First-principles data

Calculations on Sc2Se (space group P-3m1) with r2SCAN meta-GGA yield a density of 4.12 g/cm^3, a formation energy with respect to competing phases of 60 meV atom⁻¹, a cohesive energy of 4.69 eV/atom and a density of states at the Fermi level of 0.74 per eV per atom.